Compound	Symmetry	Theory	Result
SrGaSbO	No. 186	HSE06+SOC	intrinsic conductivity normalised by the relaxation time τ at 900 K 0.0012 ×10¹⁸ per Ω m s
MgZr2As2	No. 127	r2SCAN	reflectivity (450 nm) 48 %; reflectivity (550 nm) 44 %; reflectivity (633 nm) 47 %; reflectivity (650 nm) 48 %